rhombohedral Cu₉Sn₈Bi₃ [R3̄m] by r2SCAN+rVV10 -> unit-cell volume (hexagonal axes, 60 atoms) 1204 Å³, volume per atom 20.07 Å³